Calculated properties

La3Ni2Si3 (#63) by r2SCAN meta-GGA => modulus of elasticity in shear 38.6 GPa, modulus of elasticity 99.8 GPa, Poisson's coefficient ν 0.29, mass density 5.86 g cm⁻³, bulk modulus (K) 80.6 GPa, AU 0.14
NaO8PrSe2 (#2) by r2SCAN meta-GGA => modulus of elasticity in shear 24.3 GPa, modulus of elasticity 63.8 GPa, Poisson's coefficient ν 0.31, mass density 4.37 g cm⁻³, bulk modulus (K) 54.0 GPa, AU 1.8
hexagonal HoInO3 by r2SCAN meta-GGA => modulus of elasticity in shear 66 GPa, modulus of elasticity 174 GPa
ErLa3O6 (#148) by r2SCAN meta-GGA => modulus of elasticity in shear 46 GPa, modulus of elasticity 124 GPa
La2Sn3Zn3 (#47) by r2SCAN meta-GGA => modulus of elasticity in shear 27.6 GPa, modulus of elasticity 71.1 GPa, Poisson's coefficient ν 0.29, mass density 7.00 g cm⁻³, bulk modulus (K) 54.7 GPa, AU 0.53
AlCaSi2Sr (#62) by DFT (PBEsol) => modulus of elasticity in shear 46 GPa, modulus of elasticity 110 GPa
As2Au3Na2Rb (#166) by r2SCAN+rVV10 => modulus of elasticity in shear 16.8 GPa, modulus of elasticity 43.7 GPa, Poisson's coefficient ν 0.30, mass density 7.53 g cm⁻³, bulk modulus (K) 36.2 GPa, AU 0.72
CrB-type BV (#63) by DFT (PBEsol) => modulus of elasticity in shear 247 GPa, modulus of elasticity 577 GPa
SrLa2S2F4 (I4/mmm) by r2SCAN meta-GGA => modulus of elasticity in shear 47.2 GPa, modulus of elasticity 121 GPa, Poisson's coefficient ν 0.28, mass density 5.15 g cm⁻³, bulk modulus (K) 91.6 GPa, AU 0.06
NS3Y4 (#139) by r2SCAN meta-GGA => modulus of elasticity in shear 66 GPa, modulus of elasticity 164 GPa
Rh6TiV (#123) by r2SCAN meta-GGA => modulus of elasticity in shear 157 GPa, modulus of elasticity 394 GPa, Poisson's coefficient ν 0.25, mass density 10.9 g cm⁻³, bulk modulus (K) 266 GPa, AU 0.39
CaAg2In2 (C2/m) by r2SCAN meta-GGA => modulus of elasticity in shear 15.0 GPa, modulus of elasticity 41.1 GPa, Poisson's coefficient ν 0.37, mass density 6.62 g cm⁻³, bulk modulus (K) 49.6 GPa, AU 2.9
Ba2GdCu3O7 (Pmmm) by r2SCAN meta-GGA => modulus of elasticity in shear 64.9 GPa, modulus of elasticity 166 GPa, Poisson's coefficient ν 0.28, mass density 7.02 g cm⁻³, bulk modulus (K) 122 GPa, AU 0.41 [experimental value: bulk modulus = 155 GPa (powder, oxygen content 7-δ, high-pressure X-ray diffraction)]
BCaH3NiO10P2 (#15) by r2SCAN+U => modulus of elasticity in shear 51.0 GPa, modulus of elasticity 126 GPa, Poisson's coefficient ν 0.24, mass density 3.16 g cm⁻³, bulk modulus (K) 79.4 GPa, AU 0.56
CuInSiTe4 (I-4) by r2SCAN+rVV10 => modulus of elasticity in shear 18.1 GPa, modulus of elasticity 46.2 GPa, Poisson's coefficient ν 0.28, mass density 5.51 g cm⁻³, bulk modulus (K) 34.4 GPa, AU 1.3
CdHgRb2Sb2 (#187) by r2SCAN+rVV10 => modulus of elasticity in shear 16.5 GPa, modulus of elasticity 40.6 GPa, Poisson's coefficient ν 0.23, mass density 5.56 g cm⁻³, bulk modulus (K) 21.0 GPa, AU 1.2
GeLa8P5 (#82) by r2SCAN+rVV10 => modulus of elasticity in shear 34.7 GPa, modulus of elasticity 89.2 GPa, Poisson's coefficient ν 0.28, mass density 6.01 g cm⁻³, bulk modulus (K) 68.7 GPa, AU 0.21
AlC2InTa4 (#187) by r2SCAN meta-GGA => modulus of elasticity in shear 119 GPa, modulus of elasticity 297 GPa, Poisson's coefficient ν 0.25, mass density 12.4 g cm⁻³, bulk modulus (K) 199 GPa, AU 0.11
Sc7Mg2 (P-31m) by r2SCAN meta-GGA => modulus of elasticity in shear 23.8 GPa, modulus of elasticity 61.9 GPa, Poisson's coefficient ν 0.30, mass density 2.72 g cm⁻³, bulk modulus (K) 51.5 GPa, AU 4.7
O4Sb2Zn (#135) by r2SCAN meta-GGA => modulus of elasticity in shear 18.3 GPa, modulus of elasticity 49.2 GPa, Poisson's coefficient ν 0.35, mass density 5.68 g cm⁻³, bulk modulus (K) 52.1 GPa, AU 3.4
LiHg2GaS4 (I-42m) by r2SCAN+rVV10 => modulus of elasticity in shear 17 GPa, modulus of elasticity 46 GPa
F2Zn (#60) by r2SCAN meta-GGA => modulus of elasticity in shear 36 GPa, modulus of elasticity 96 GPa [experimental value: F2Zn (P42/mnm): shear modulus = 39.4 GPa]
η-CMo3Ni3 by r2SCAN meta-GGA => modulus of elasticity in shear 121 GPa, modulus of elasticity 318 GPa
Ta3V2Si3C (P63/mcm) by r2SCAN meta-GGA => modulus of elasticity in shear 144 GPa, modulus of elasticity 356 GPa
Hf3O3N2 (Cmc21) by r2SCAN meta-GGA => modulus of elasticity in shear 79.7 GPa, modulus of elasticity 210 GPa, Poisson's coefficient ν 0.32, mass density 9.07 g cm⁻³, bulk modulus (K) 192 GPa, AU 0.74
Rh4Y3Zr (#123) by r2SCAN meta-GGA => modulus of elasticity in shear 37.2 GPa, modulus of elasticity 102 GPa, Poisson's coefficient ν 0.37, mass density 8.23 g cm⁻³, bulk modulus (K) 128 GPa, AU 0.09
Co4GaMn4Ti7 (#215) by r2SCAN meta-GGA => modulus of elasticity in shear 102 GPa, modulus of elasticity 262 GPa
Au2PdZn (#139) by r2SCAN meta-GGA => modulus of elasticity in shear 26.0 GPa, modulus of elasticity 73.7 GPa, Poisson's coefficient ν 0.42, mass density 14.7 g cm⁻³, bulk modulus (K) 149 GPa, AU 1.6
Ta5Nb4Ru (P4/mmm) by r2SCAN meta-GGA => modulus of elasticity in shear 58.4 GPa, modulus of elasticity 160 GPa, Poisson's coefficient ν 0.37, mass density 13.1 g cm⁻³, bulk modulus (K) 204 GPa, AU 0.05
La6Mg2P3S4 (#166) by r2SCAN+rVV10 => modulus of elasticity in shear 47 GPa, modulus of elasticity 117 GPa
Ga2Se6Zn3 (#5) by r2SCAN meta-GGA => modulus of elasticity in shear 28 GPa, modulus of elasticity 70 GPa
AgSc2Tc (#225) by r2SCAN meta-GGA => modulus of elasticity in shear 47 GPa, modulus of elasticity 125 GPa